Computed values

Compound; Space group; System; Theory; Remark; Result
ZrZnIn; C2/m; -; r2SCAN meta-GGA; -; heat of formation -0.35 eV/atom
Cu2CrS4; P-42m; (001) surface, ending in 2 S over Cu2Cr, from the bulk band edges; HSE06 hybrid DFT; -; CBM depth below vacuum 4.85 eV
Ti2Ni; Fd-3m; -; r2SCAN meta-GGA; -; bulk modulus 151 GPa
Sc3Ga2; I4/mcm; -; r2SCAN meta-GGA; -; Curie–Weiss θ -9.8 K
LaAu5Ga2Sn; P4/mmm; -; r2SCAN meta-GGA; -; "bare Drude plasma energy 5.34 eV; lowest bare plasma energy over all polarisations 4.86 eV; lowest plasmon energy ħω_pl 11.43 eV; negative of the ratio of the real to the imaginary part of the permittivity at 633 nm 0.14; percentage of solar radiation absorbed by an opaque slab 36 %; T_lum (film thickness 10 nm) 24 %"
Zr5Al; Cm; -; r2SCAN meta-GGA; -; "electric field gradient (EFG) Vzz at aluminum nuclei 2.17 ×10²¹ V/m²; Al-site field-gradient asymmetry parameter 0.14; magnitude of the Al quadrupole coupling constant 7.69 MHz; highest Al NQR frequency 2.30 MHz"
film of Ta(110) on corundum-type Al2O3(11−20); -; -; r2SCAN+rVV10; this method failed a lab check: a work of adhesion's change between two substrates; "interfacial cleavage energy 2.42 J/m2; interfacial work of adhesion (bounded above by 2γ of the metal) 2.42 J/m2; angle of contact 98.8 °"
CuZnAuSiTe4; I-4; temperature: 300; r2SCAN meta-GGA; -; "largest principal value of the r2SCAN BTE lattice thermal conductivity tensor at 300 K 1.14 W m⁻¹ K⁻¹; isotropic average of the lattice thermal conductivity tensor at 300 K without isotopic disorder (phonon Boltzmann equation, r2SCAN meta-GGA) 1.06 W m⁻¹ K⁻¹; fractional four-phonon contribution to the inverse lifetime of heat-carrying phonons at 300 K from Boltzmann transport theory at the r2SCAN level 20.8 %; r2SCAN BTE mean free path Λ50 at 50% thermal conductivity accumulation at 300 K 30.3 nm; phononic thermal conductivity κph parallel to the crystallographic a axis at 300 K from the BTE at the r2SCAN level 1.14 W m⁻¹ K⁻¹; κL along b at 300 K (r2SCAN, phonon BTE) 1.14 W m⁻¹ K⁻¹"
ScIn4AlN6; C2; neutral v_In (site 3 of 4), 36-atom cell; HSE06 hybrid DFT; -; "calculated largest spacing between adjacent energy levels near the Fermi level 1.085 eV; calculated HOMO-LUMO gap 1.085 eV; net μ_spin per cell 3 μB; largest atomic spin magnetic moment 0.587 μB"
Zr2Pd–O-terminated diamond(001) interface; -; -; r2SCAN meta-GGA; -; interface energy E_int -5.88 J/m2
kappa-gallium oxide; Pna21; -; r2SCAN meta-GGA; signs depend on the cell's orientation; "Pockels coefficient r51 0.80 pm/V; Pockels coefficient r42 0.43 pm/V; Pockels coefficient r23 0.38 pm/V; Pockels coefficient r13 0.22 pm/V; Pockels coefficient r33 0.11 pm/V"
Fr2LiYbI6; Fm-3m; -; r2SCAN+rVV10; -; "Yb local moment 0.65 μB; I local moment 0.03 μB"